Computed values

DFT (PBEsol) gives Hf2ZrCr3N6 (P-62m) a unit cell volume of 118.0 Å³ and a number of formula units Z of 1.

r2SCAN meta-GGA predicts that monoclinic B1 Bi2 Pt6 (C2/m) has a unit-cell volume (Z = 2) of 306.7 Å³.

SevenNet-l3i5 (machine-learned potential) predicts that monoclinic magnesium metasilicate (C2/m) has a unit cell volume of 188.4 Å³, a number of atoms in the cell of 20 and a volume per atom of 9.422 Å³.

DFT (PBEsol) gives tetragonal Hf1 Mo2 Ru4 Si5 (I4/mmm) a volume of the unit cell (24 atoms) of 322.8 Å³.

TPSS predicts that L10 VIr (P4/mmm) has a cell volume (2 atoms) of 27.37 Å³ and a volume per atom of 13.68 Å³.

r2SCAN meta-GGA gives YAlPAs (R3m) a unit cell volume (hexagonal axes, Z = 6) of 644.0 Å³ and a volume per atom of 26.83 Å³.

DFT (PBEsol) predicts that tetragonal O3 Sc4 (I4/mmm) has a cell volume (14 atoms) of 175.5 Å³ and a volume per atom of 12.54 Å³.

r²SCAN+rVV10 gives monoclinic As1 S6 Sb3 (P21/m) a volume of the unit cell of 494.8 Å³, a number of atoms in the cell of 20 and a volume per atom of 24.74 Å³.

HSE06 hybrid DFT gives tetragonal Pt4 Ti1 (I4/m) a unit cell volume (Z = 2) of 150.9 Å³.

r2SCAN meta-GGA gives tetragonal Ca1 Ga6 Pt1 (P4/mmm) a cell volume (Z = 1) of 150.3 Å³.

r2SCAN meta-GGA predicts that wolframite-type scandium tantalate has a cell volume of 139.8 Å³ and a number of formula units Z of 2.

PET-MAD-S 1.6 (machine-learned potential) gives HfZrN2 (P-6m2) a unit cell volume of 47.08 Å³ and a number of formula units Z of 1.

DFT (PBEsol) gives hexagonal Ga1 Mg1 Pd1 (P-62m) a unit-cell volume (Z = 3) of 144.0 Å³ and a volume per atom of 15.99 Å³.

r²SCAN+rVV10 predicts that orthorhombic Cs2 Ga1 S4 Ti1 (Fddd) has a unit cell volume of 1986 Å³ and a number of atoms in the cell of 64.

r2SCAN meta-GGA predicts that CaHf2Ti2N5 (C2/m) has a volume of the conventional unit cell of 446.4 Å³ and a number of atoms in the cell of 40.

PW91 gives rhombohedral In5 P1 Sb4 (R3m) a cell volume (hexagonal axes) of 1044 Å³, a number of formula units Z of 3 and a volume per atom of 34.80 Å³.

DFT (PBEsol) gives hexagonal Ti1 W2 (P63/mmc) a unit cell volume (12 atoms) of 202.9 Å³.

AM05 predicts that cubic Al1 Cu1 Pt1 Ti1 (F-43m) has a conventional cell volume of 225.1 Å³, a number of formula units Z of 4 and a volume per atom of 14.07 Å³.

DFT-LDA predicts that orthorhombic Ag1 Al7 (Cmmm) has a volume of the conventional unit cell (Z = 2) of 253.2 Å³.

DFT (PBEsol) gives V4Mo3Al (P4/mmm) a unit cell volume of 112.3 Å³ and a number of atoms in the cell of 8.

rigid-ion Morse (force field) predicts that monoclinic tin dioxide (C2/m) has a unit-cell volume of 334.6 Å³ and a number of atoms in the cell of 24.

PBE+D3 predicts that rhombohedral Al3 As2 Ga1 P2 (R3m) has a volume of the conventional unit cell (hexagonal axes, 24 atoms) of 524.7 Å³ and a volume per atom of 21.86 Å³.

DFT (PBEsol) gives tetragonal Ag2 Ba4 Co1 Cu1 N2 (I4/mmm) a volume of the conventional unit cell (Z = 2) of 466.3 Å³ and a volume per atom of 23.32 Å³.

r2SCAN meta-GGA gives cubic C1 Ga1 Sc3 (Pm-3m) a unit-cell volume of 89.10 Å³ and a number of atoms in the cell of 5.

r2SCAN meta-GGA predicts that orthorhombic Ba2 Ge1 Si3 (Fmmm) has a cell volume of 1262 Å³, a number of atoms in the cell of 48 and a volume per atom of 26.29 Å³.

HSE06 hybrid DFT gives tetragonal Ca1 Pb1 Te2 (P4/mmm) a volume of the unit cell of 134.7 Å³ and a number of formula units Z of 1.

PET-MAD-S 1.6+D3(BJ) (machine-learned potential) gives rhombohedral strontium hexafluorogermanate (R-3m) a volume of the unit cell (hexagonal axes) of 294.6 Å³ and a number of atoms in the cell of 24.

EAM (force field) predicts that tetragonal Fe1 Ta5 (P4/mmm) has a volume of the unit cell of 99.88 Å³, a number of formula units Z of 1 and a volume per atom of 16.65 Å³.

r²SCAN+U predicts that monoclinic Cr1 Cs1 O7 V2 (P2/c) has a unit cell volume (Z = 2) of 293.3 Å³.

DFT (PBEsol) predicts that hexagonal hafnium diboride has a volume of the unit cell of 29.19 Å³ and a number of formula units Z of 1.

SevenNet-l3i5+D3(BJ) (machine-learned potential) predicts that orthorhombic BST50 (Amm2) has a cell volume (20 atoms) of 251.1 Å³ and a volume per atom of 12.55 Å³.

PET-MAD-S 1.6 (machine-learned potential) predicts that rhombohedral F6 Sn1 Sr1 (R-3m) has a volume of the conventional unit cell (hexagonal axes, 24 atoms) of 330.3 Å³ and a volume per atom of 13.76 Å³.